First-principles data

Q: What does PBEsol give for ε-Ti2N (P42/mnm)?
A: The cell volume V is 72.22 Å³ and the number of formula units Z is 2.

Task: estimate the r²SCAN result for tetragonal HfPt5Ge (No. 123).
Answer: cell volume V (Z = 1) 113.9 Å³ and volume per atom 16.27 Å³

Task: estimate the PET-OMAD-S (machine-learned potential) result for C15 YIr2 (Fd-3m).
Answer: cell volume V (Z = 8) 420.3 Å³ and volume per atom 17.51 Å³

Task: estimate the PBEsol result for rhombohedral LiMgSeI (No. 160).
Answer: cell volume V (hexagonal axes, 12 atoms) 340.5 Å³

Q: What does PET-MAD-S 1.6+D3(BJ) (machine-learned potential) give for trigonal Sc2CSe (No. 156)?
A: The cell volume V is 84.15 Å³, the number of formula units Z is 1 and the volume per atom is 21.04 Å³.

Q: What does PBE give for tetragonal W7Ti (No. 115)?
A: The cell volume V is 130.9 Å³, the number of atoms in the cell is 8 and the volume per atom is 16.37 Å³.

Q: What does PBEsol give for cubic NbIrTiAl (No. 216) (remark: not the ground state)?
A: The cell volume V is 245.9 Å³ and the number of formula units Z is 4.

Q: What does HISS give for tetragonal WIrNi2Ge2 (No. 99)?
A: The cell volume V (Z = 1) is 78.17 Å³.

Task: estimate the PBEsol result for trigonal PtAu2 (No. 164).
Answer: cell volume V 48.79 Å³, number of atoms in the cell 3 and volume per atom 16.26 Å³

Q: What does PBE give for monoclinic Sn2Ge2SeTe3 (No. 8)?
A: The cell volume V is 473.7 Å³ and the number of formula units Z is 2.

Task: estimate the r²SCAN result for CeEuNi2Sn4 (Amm2).
Answer: cell volume V (16 atoms) 371.8 Å³

Task: estimate the r²SCAN result for tetragonal Pt7Ge (No. 121).
Answer: cell volume V 244.8 Å³ and number of atoms in the cell 16

Q: What does MACE-MPA-0 (machine-learned potential) give for HfWN2 (P-6m2)?
A: The cell volume V is 52.78 Å³ and the number of formula units Z is 1.

Q: What does PBE give for monoclinic CaCrF5 (No. 15)?
A: The cell volume V is 409.1 Å³ and the number of atoms in the cell is 28.

Task: estimate the PBEsol result for orthorhombic Pt5NiGe3 (No. 38).
Answer: cell volume V 264.0 Å³ and number of formula units Z 2

Task: estimate the PBEsol result for tetragonal V3W2C3 (No. 139).
Answer: cell volume V (Z = 2) 170.9 Å³ and volume per atom 10.68 Å³

Q: What does PBEsol give for trigonal ZnCd5O6 (No. 157)?
A: The cell volume V (12 atoms) is 183.3 Å³.

Q: What does PET-OMat-S (machine-learned potential) give for VFe2Sn2Pb (Cmmm)?
A: The cell volume V is 229.2 Å³, the number of formula units Z is 2 and the volume per atom is 19.10 Å³.

Task: estimate the PBEsol result for monoclinic ordered In0.25Al0.5Ga0.25As0.5Sb0.5 (No. 6).
Answer: cell volume V (8 atoms) 216.3 Å³ and volume per atom 27.04 Å³

Q: What does PBEsol give for tetragonal Cu2HgBr4 (No. 121)?
A: The cell volume V (Z = 2) is 372.0 Å³.

Q: What does HSE06 give for tetragonal CaAuAgGe2 (No. 119)?
A: The cell volume V is 204.9 Å³ and the number of formula units Z is 2.

Q: What does r2SCAN+rVV10 give for cubic CdZn3Se4 (No. 215)?
A: The cell volume V is 190.6 Å³ and the number of formula units Z is 1.

Task: estimate the r2SCAN+rVV10 result for NaAg2SbS4 (P3221).
Answer: cell volume V (24 atoms) 589.2 Å³

Q: What does MACE-MPA-0 (machine-learned potential) give for BaPtGaSn2 (Imm2)?
A: The cell volume V (10 atoms) is 261.4 Å³.